First-principles data

Q: What does r2SCAN+rVV10 give for R-3 CrBr3(0001) on Fm-3m SrSe(100)?
A: The work per unit area to separate the interface into two free surfaces is 0.277 J/m2, the minimum interfacial distance is 3.74 angstrom and the interfacial dipole shift is 0.237 eV.

Task: estimate the r²SCAN result for a (11-20) film of ZrAuGa (roughly 9 Å in thickness, outermost Au sites occupied by Cu).
Answer: work function 4.22 eV

Task: estimate the PET-OMat-S (machine-learned potential) result for LiAl₂IO₆ (R3).
Answer: atomic volume 10.4 Å³ per atom

Q: What does r²SCAN give for Lu₄Ir₇Ge₆ (Im3̄m)?
A: The per-atom electron population of the occupied Lu(5d) states is 2.2, the centre of gravity of the occupied Lu 5d states with respect to the Fermi energy is -3.78 eV, the per-atom electron population of the occupied Lu(4f) states is 14, the centre of gravity of the occupied Lu 4f states with respect to the Fermi energy is -4.74 eV, the per-atom electron population of the occupied Ir(5d) states is 8.0 and the centre of gravity of the occupied Ir 5d states with respect to the Fermi energy is -3.09 eV.

Q: What does r2SCAN shifted to the HSE06 gap give for In₂GeF₆ (Fm3̄m)?
A: The optical absorption edge at 10 μm⁻¹ (direct transitions only) is 4.69 eV, the α at 589 nm (direct transitions only) is 0.00 per μm and the maximum theoretical PV efficiency for a 0.5-micrometer-thick absorber (direct absorption only) is 0.0 %.

Q: What does r²SCAN give for Cu₇Ge (Fm3̄m) (remark: metallic, and in good metals electrons carry most of the heat)?
A: The electronic heat conductivity λe at 300 K by the Wiedemann–Franz–Lorenz law is 120 W/(m K), the Pugh's ratio B/G is 3.23, the vl is 4.91 km/s, the transverse sound velocity is 2.30 km/s, the Debye-averaged speed of sound is 2.59 km/s, the Debye temperature (ΘD) is 338 K and the minimum phonon thermal conductivity is 1.0 W/(m K).

Q: What does r²SCAN give for amorphous Fe70B30 (remark: a learned potential made the glass)?
A: The material density is 7.148 g/cc, the mean coordination number (MCN) is 11.985, the bond length (mean) is 2.412 angstrom and the energy of formation ΔEf is -0.021 eV atom⁻¹.

Task: estimate the r²SCAN result for Pd₃Bi₂S₂ (C2/m).
Answer: bulk modulus B 60 GPa

Task: estimate the r²SCAN result for Mn₇Al₂ (P3̄m1) (remark: doubtful).
Answer: softest optical mode frequency at q = 0 (negative if unstable) -205.3 cm-1

Q: What does r2SCAN with HSE06 band edges give for Ge on Si's site in Fe2TiSi (Fm-3m) (in the growth that favours it most)?
A: The midgap formation energy is 0.39 eV.

Task: estimate the r²SCAN result for CaPtAl₂ (Cmcm).
Answer: D_calc 6.01 g/cc, ΔE vs. competing phases -24 meV/atom, E_coh 4.67 eV atom⁻¹ and density of states at the Fermi level 0.38 per eV per atom

Task: estimate the r2SCAN+U+rVV10 result for C12H18MnO14S2 (P-1).
Answer: Vzz(Mn) -3.47 ×10²¹ V/m², asymmetry parameter of the electric field gradient at Mn 0.36, absolute value of eQV_zz/h at the manganese nucleus 27.7 MHz, highest Mn NQR frequency 8.10 MHz, Vzz(S) 15.2 ×10²¹ V/m² and asymmetry parameter of the electric field gradient at S 0.27